DFT results

Li₂SnSe₃ [Cc]
functional: r2SCAN meta-GGA
NLO coefficient d_powder: 13.6 pm/V
max. d_SHG (all polarizations parallel): 31.1 pm/V
nonlinear optical Miller delta δM: 0.183 pm/V

MgGa2O4 [R3m]
functional: r2SCAN meta-GGA
NLO coefficient d_powder: 1.11 pm/V
max. d_SHG (all polarizations parallel): 1.58 pm/V
nonlinear optical Miller delta δM: 0.066 pm/V

BaAg₂SnS₄ [I222]
functional: r2SCAN meta-GGA
NLO coefficient d_powder: 7.38 pm/V
max. d_SHG (all polarizations parallel): 10.1 pm/V
nonlinear optical Miller delta δM: 0.061 pm/V

ordered Mg₀.₇₅Cd₀.₂₅Te [P4̄3m]
functional: r2SCAN meta-GGA
NLO coefficient d_powder: 15.3 pm/V
max. d_SHG (all polarizations parallel): 20.8 pm/V
optical refractive index: 2.343
nonlinear optical Miller delta δM: 0.169 pm/V

CaIn₂ZrO₆ [R3]
functional: r2SCAN meta-GGA
NLO coefficient d_powder: 1.56 pm/V
max. d_SHG (all polarizations parallel): 2.26 pm/V
nonlinear optical Miller delta δM: 0.050 pm/V

SrGaGeH [P3m1]
functional: r2SCAN meta-GGA
NLO coefficient d_powder: 67.1 pm/V
max. d_SHG (all polarizations parallel): 87.7 pm/V
nonlinear optical Miller delta δM: 0.035 pm/V

tungsten diselenide (WSe₂) [P6̄m2]
functional: r2SCAN meta-GGA
NLO coefficient d_powder: 3.93 pm/V
max. d_SHG (all polarizations parallel): 5.70 pm/V
nonlinear optical Miller delta δM: 0.004 pm/V

BaSrHf2O6 [I-42m]
functional: r2SCAN meta-GGA
NLO coefficient d_powder: 0.47 pm/V
max. d_SHG (all polarizations parallel): 0.65 pm/V
nonlinear optical Miller delta δM: 0.014 pm/V

Ag₃(SeO₄)F [P4̄3m]
functional: r2SCAN meta-GGA
NLO coefficient d_powder: 7.78 pm/V
max. d_SHG (all polarizations parallel): 10.6 pm/V
optical refractive index: 1.998
nonlinear optical Miller delta δM: 0.290 pm/V